Within DFT (r2SCAN), K2AuAs (Cmcm) is found to have a total magnetic moment per formula unit of 0.00 μB.
ZrSn3O8 (P2, no. 3) was studied in DFT (r2SCAN), where its total magnetic moment per formula unit equals 0.00 μB.
Within r2SCANh, Mg16ZrSn15O48 (R3, no. 146) is found to have a total magnetic moment per formula unit of 0.00 μB.
Li2SrSiTe4 (I-42m) was studied in r2SCAN+rVV10, where its total magnetic moment per formula unit equals 0.00 μB.
Within DFT (r2SCAN), TaV2H2 (P-6m2, no. 187) is found to have a total magnetic moment per formula unit of 0.00 μB.
MnPt5P (P4/mmm, no. 123) was studied in BEEF-vdW, where its total magnetic moment per formula unit equals 4.54 μB.
Within r2SCAN+rVV10, NdRhO3 (Pnma, no. 62) (remark: 4f moments left out) is found to have a total magnetic moment per formula unit of 0.00 μB.
KRuBi2O6 (R3, no. 146) was studied in TASK (remark: another spin order may be lower), where its total magnetic moment per formula unit equals 3.00 μB.
LaAuOS (P4/nmm, no. 129) was studied in r2SCANh, where its total magnetic moment per formula unit equals 0.00 μB.
Within r2SCAN+rVV10, In15Ge16ReTe48 (C2) (remark: the magnetic order is undecided) is found to have a total magnetic moment per formula unit of 2.00 μB.
Within r2SCAN+U, Ni15O16 (R-3m, no. 166) is found to have a total magnetic moment per formula unit of 4.00 μB.
SrCo2O4 (Pmmn, no. 59) was studied in hybrid DFT (HSE06), where its total magnetic moment per formula unit equals 0.00 μB.
Within r2SCAN+rVV10, Y5Fe2Te2 (Cmcm, no. 63) is found to have a total magnetic moment per formula unit of 0.00 μB.
Within DFT (r2SCAN), MnSe (manganese selenide) (Cmc21, no. 36) is found to have a total magnetic moment per formula unit of 0.00 μB.
AgFeRh4Al2 (P4/mmm, no. 123) was studied in r2SCAN+SOC (remark: another spin order may be lower), where its total magnetic moment per formula unit equals 4.78 μB.
Within DFT (PBEsol), CoCu (P-6m2) is found to have a total magnetic moment per formula unit of 1.54 μB.
Within DFT (r2SCAN), MnFeAlB2 (Amm2, no. 38) is found to have a total magnetic moment per formula unit of 0.00 μB.
Li2CuMn3O8 (R3m, no. 160) was studied in DFT (PBEsol) (remark: another spin order may be lower), where its total magnetic moment per formula unit equals 8.00 μB.
Within HISS, NbCrC2 (P4/mmm, no. 123) (remark: another spin order may be lower) is found to have a total magnetic moment per formula unit of 2.60 μB.
Mo24Si7P (Im-3, no. 204) was studied in DFT (r2SCAN), where its total magnetic moment per formula unit equals 0.00 μB.
Within r2SCAN+rVV10, Ag2MgSnSe4 (I-42m, no. 121) is found to have a total magnetic moment per formula unit of 0.00 μB.
LiZr3C2O2 (R-3m, no. 166) was studied in DFT (r2SCAN), where its total magnetic moment per formula unit equals 0.00 μB.
Within hybrid DFT (HSE06), LiZn2AlSe4 (I-42m, no. 121) is found to have a total magnetic moment per formula unit of 0.00 μB.
Within DFT (r2SCAN), Hf2PtAg3 (P4mm) is found to have a total magnetic moment per formula unit of 0.00 μB.
Within hybrid DFT (HSE06), Na2CuN (Pnma) is found to have a total magnetic moment per formula unit of 0.00 μB.
NiSnAs2O6 (R3, no. 146) was studied in r2SCAN+rVV10, where its total magnetic moment per formula unit equals 0.00 μB.
Within r2SCAN+U+rVV10, Ni2SnRuO6 (Pmn21, no. 31) is found to have a total magnetic moment per formula unit of 0.00 μB.
WAl5 (P6322, no. 182) was studied in DFT (r2SCAN), where its total magnetic moment per formula unit equals 0.00 μB.
Within DFT (r2SCAN), Sc2Ni3Si (P63/mmc, no. 194) is found to have a total magnetic moment per formula unit of 0.00 μB.
Ba4Ni2O7 (C2/m, no. 12) was studied in DFT (r2SCAN) (remark: the magnetic order is undecided), where its total magnetic moment per formula unit equals 2.12 μB.
MnCuIn2 (P4/mmm, no. 123) was studied in hybrid DFT (HSE06) (remark: doubtful: it relaxed to a cell whose proportions differ from the given one's by over 8%; another spin order may be lower), where its total magnetic moment per formula unit equals 4.04 μB.
Within DFT (PBE), BaAl2Ge2 (I4/mmm) is found to have a total magnetic moment per formula unit of 0.00 μB.